First-principles data

CaMgB2O5 in P21/c by r2SCAN → m*_DOS (electrons) 0.52 m₀, conduction band effective density of states Nc at room temperature 9.4e+18 cm^-3, CB1–CB2 separation 0.46 eV, mh* 6.4 m₀, hole density-of-states effective mass 5.8 m₀, hole effective density of states (Nv) at room temperature 3.5e+20 cm^-3
IrLa2Ca2 in P4/mmm, tetragonal by vdW-DF-C09 (remark: without LO-TO splitting) → highest optical phonon frequency at Γ 237 cm^-1
Al4AgMg in C2/m, monoclinic, (001) in-plane biaxial strain of +2.4% by EAM (force field) → strain energy 4.324 meV atom⁻¹, average in-plane stress (tensile positive) 1.470 GPa
GaZn2La2 in C2/m, monoclinic by r2SCAN → R at λ = 450 nm 57 %, R at λ = 550 nm 59 %, R at λ = 633 nm 58 %, R at λ = 650 nm 58 %
V3K6Cl14 in P3, trigonal by r2SCAN+U+rVV10 → CBM effective mass 3.20 m₀
Cr2Ca2O5 in Ima2, orthorhombic, absolute temperature 300 K by r2SCAN+U → 50% quantile of the κL-weighted phonon frequency distribution for a 100 nm grain size 100 cm^-1, 90% quantile of the κL-weighted phonon frequency distribution for a 100 nm grain size 376 cm^-1
SrH2Cl4 in Fdd2, orthorhombic by r2SCAN+rVV10 → crystallographic density Dx 2.27 g/cm³, formation energy with respect to competing phases 59 meV atom⁻¹, E_coh per atom 3.25 eV/atom
W3Se5S in C2/m, monoclinic by r2SCAN+rVV10 → crystallographic density Dx 8.91 g/cm³, formation energy with respect to competing phases 1 meV atom⁻¹, E_coh per atom 5.30 eV/atom
VNaO2F2 in P2_1, monoclinic, p-type carriers by r2SCAN + SOC → S (300 K, doping 1e+18 cm⁻³) 758 uV/K, S (300 K, doping 1e+19 cm⁻³) 559 uV/K, S (300 K, doping 1e+20 cm⁻³) 361 uV/K, S (300 K, doping 1e+21 cm⁻³) 163 uV/K
Fe2Pd6Ge in Fmmm by r2SCAN → electric field gradient Vzz at Fe 2.79 ×10²¹ V/m², electric field gradient asymmetry η at the iron nucleus 0.23, electric field gradient Vzz at Ge 0.70 ×10²¹ V/m², electric field gradient asymmetry η at the germanium nucleus 0.58, magnitude of the Ge quadrupole coupling constant 3.30 MHz, maximum germanium nuclear quadrupole resonance (NQR) frequency 0.535 MHz
Ag4SiO4 (silver orthosilicate) in P4_2/n, tetragonal, point defect Si_i, Δμ from equilibrium with the host's decomposition products by r2SCAN with HSE06 band edges (remark: further charges may be stable) → charge-state +4 formation energy (EF at the VB maximum) 4.39 eV, charge-state +3 formation energy (EF at the VB maximum) 4.72 eV, charge-state +2 formation energy (EF at the VB maximum) 5.26 eV, charge-state +1 formation energy (EF at the VB maximum) 6.91 eV, charge-state 0 formation energy (EF at the VB maximum) 7.86 eV
zinc rhodium oxide spinel, absolute temperature 600 K by r2SCAN → 100 × F_cubic/F_harmonic at classical thermal displacements 20, percentage contribution of four-phonon processes to the scattering of heat-carrying phonons 12, percentage of lattice thermal conductivity from wave-like tunnelling 2